DFT (r2SCAN) run on Al4Au2Pd3 (C2/m, #12) finished: plasma frequency = 6.62 eV, square root of the mean-square Fermi velocity = 10.6 ×10⁵ m/s, ρλ = 12.2 ×10⁻¹⁶ Ω m², plasma frequency along the direction where it is lowest = 5.76 eV, largest principal plasma frequency = 7.04 eV, ρλ product along the best axis = 11.0 ×10⁻¹⁶ Ω m²
r2SCAN+rVV10 and r2SCAN run on C2H4AgN5O5 (Cc, #9) finished: valence-band Fröhlich constant = 18.2, mean longitudinal optical phonon energy = 33 meV
DFT (r2SCAN) run on GeO6Si2 (C2/c, #15) finished: main component V_zz of the EFG tensor at Ge = -3.24 ×10²¹ V/m², electric field gradient asymmetry η at the germanium nucleus = 0.86, Ge quadrupolar coupling constant C_Q (absolute value) = 15.3 MHz, highest zero-field quadrupole resonance frequency of the Ge nuclei = 2.40 MHz, main component V_zz of the EFG tensor at Si = 0.60 ×10²¹ V/m², electric field gradient asymmetry η at the silicon nucleus = 0.56
DFT (r2SCAN) run on As3FeMn3Rh2 (Amm2, #38) finished: E_form = -0.42 eV/atom
r2SCAN+rVV10 run on C20H18I4N4O2 (P-1, #2) finished: conduction-band effective mass = 0.14 m_e
DFT (r2SCAN) run on AgBa5Si2 (I4/mcm, #140) finished: number of interstitial electrons per formula unit = 0.10
r2SCAN-L run on RhZn8 (I4/mmm, #139), (100) facet, 8.2 Å thick (remark: doubtful) finished: density of states within about 0.2 eV of the Fermi energy = 0.329 states/eV per atom
r2SCAN+rVV10 run on MgSb2SiTe6 (Pnma) finished: calculated density = 5.18 g/cc, formation energy with respect to competing phases = 96 meV atom⁻¹, cohesive energy = 2.94 eV/atom
DFT (r2SCAN) run on Ba6Ir5Ni5O30Rb4 (R-3m, #166) finished: shear modulus μ = 38 GPa, E = 100 GPa
r2SCAN+rVV10 run on BaF2 (110) with a CuAl (11-2) overlayer finished: shortest nearest-neighbor distance across the interface = 1.81 Å, interface dipole (ID) = 2.35 eV
hybrid DFT (HSE06) run on CuO6PtSr2 (I4/m, #87) finished: size of the largest magnetic moment inside any copper atomic sphere = 0.86 Bohr magnetons, size of the largest magnetic moment inside any platinum atomic sphere = 0.52 Bohr magnetons, size of the largest magnetic moment inside any oxygen atomic sphere = 0.25 Bohr magnetons
rVV10 run on C3H12AlN (R3m), +3.6% biaxial strain in the (11-20) plane, other dimensions held (remark: doubtful) finished: directionally averaged hole effective mass (harmonic mean) = 3.184 m_e
DFT (r2SCAN) run on Ni7P2Ta (I4/mmm, #139) finished: B_0 = 215 GPa
hybrid DFT (HSE06) run on CaNi2Fe(PO4)3 (Imma) finished: calculated smallest valence-to-conduction band separation at the same k-point = 3.42 eV
Boltzmann equation in r2SCAN run on MoN4WZn (R3m, #160), temperature: 300 finished: r²SCAN-calculated mean κ_ph at 300 K = 18.8 W m-1 K-1, lattice thermal conductivity along the least conductive direction at 300 K (BTE, r2SCAN) = 5.16 W m-1 K-1, r2SCAN Boltzmann-transport lattice thermal conductivity anisotropy (highest/lowest direction) at 300 K = 4.98, r2SCAN BTE mode-averaged phonon linewidth normalized by frequency at 300 K = 0.82 %, coherence fraction κ_C/(κ_P + κ_C) at 300 K from r2SCAN BTE calculations = 0.61 %
DFT (r2SCAN) run on Ti2Zn5Sn (P4/mmm) finished: calculated density = 7.23 g/cc, cohesive energy = 2.75 eV/atom, density of states at the Fermi level = 0.396 per eV per atom
r2SCAN+rVV10 run on C10H18Cl4CuN4 (P-1) finished: mean net atomic charge of N from Bader analysis = -1.35 e, mean net atomic charge of H from Bader analysis = 0.18 e, mean net atomic charge of Cu from Bader analysis = 0.97 e, mean net atomic charge of C from Bader analysis = 0.38 e, mean net atomic charge of Cl from Bader analysis = -0.65 e
DFT (r2SCAN) run on In2MnPt9 (P4/mmm, #123) finished: mean net atomic charge of Mn from Bader analysis = 1.13 e, mean net atomic charge of Pt from Bader analysis = -0.38 e, mean net atomic charge of In from Bader analysis = 1.14 e
r2SCAN+rVV10 run on CeSb2 (Cmce, #64), 121Sb Mössbauer parameters finished: mean isomer shift δ with respect to InSb = -0.47 mm/s
DFT (r2SCAN) run on Co2IrNb (Cmcm, #63) finished: niobium 4d density of states at the Fermi energy per eV per niobium atom = 0.29, cobalt 3d density of states at the Fermi energy per eV per cobalt atom = 0.57, iridium 5d density of states at the Fermi energy per eV per iridium atom = 0.37
r2SCAN+U run on Mg3O4V (Cmmm, #65), neutral vacancy on the magnesium sublattice (v(Mg)), 4f site (0.25, 0.25, 0.5), under Mg-rich conditions finished: formation enthalpy = 2.82 eV
r2SCAN+rVV10 run on Br3GeTl (Pnma, #62) finished: number of electrons in occupied 4p states per Br atom = 5.3, Br 4p-band center vs. VBM (occupied states) = -2.24 eV
r2SCAN+U run on Mg2O4V (I41/amd, #141), (001) facet, terminated by a half-occupied layer of Mg2O4 over V and Mg2O4, from the bulk band edges finished: surface ionization potential = 4.80 eV
r2SCAN+rVV10 run on Bi2CaRh (P4/nmm, #129) finished: imaginary part of the interband dielectric function at 3 eV = 7.3, imaginary part of the interband dielectric function at 5 eV = 7.0
MS-PBEl run on RaP2O6 (P-31m) finished: calculated energy gap = 4.97 eV
DFT-PBEsol run on In2Al6SnSb7 (Imm2), far pair (remark: doubtful: the reference from which the result counts may be unsound) finished: defect–defect interaction energy (negative if attractive) = -0.185 eV
DFT (r2SCAN) run on Au3Ca2Zn (Cm, #8) finished: calculated E_g (with SOC) = 0.00 eV
r2SCAN+rVV10 run on I-42d CuGaS2(110) on Fd-3m Si(110) finished: work per unit area to separate the interface into two free surfaces = 2.15 J/m2, shortest nearest-neighbor distance across the interface = 2.23 Å, interface dipole (ID) = -0.189 eV
r2SCAN+rVV10 run on Br3ClCuTl2 (Immm, #71) finished: magnetic moment per atom = 0.00 Bohr magnetons per atom
r2SCAN+U run on ushkovite (MgFe2(PO4)2(OH)2·8H2O) finished: single-crystal elastic constant C44 = 21.5 GPa, single-crystal elastic constant C55 = 32.7 GPa, single-crystal elastic constant C66 = 29.7 GPa, single-crystal elastic constant C14 = -0.1 GPa, single-crystal elastic constant C15 = 0.2 GPa, single-crystal elastic constant C16 = 3.2 GPa
r2SCAN+U run on CoO4PbRb2 (I-4, #82) finished: number of electrons in occupied 4p states per Rb atom = 6.0, Rb 4p-band center vs. VBM (occupied states) = -10.43 eV, number of electrons in occupied 6s states per Pb atom = 1.0, Pb 6s-band center vs. VBM (occupied states) = -7.52 eV, number of electrons in occupied 6p states per Pb atom = 1.0, Pb 6p-band center vs. VBM (occupied states) = -3.62 eV
DFT (r2SCAN) run on BaMg2In2 (P4/mmm) finished: width of the hyperbolic region = 0.00 eV, mean imaginary dielectric constant ε₂ due to interband transitions at wavelengths of 800 to 2500 nm = 30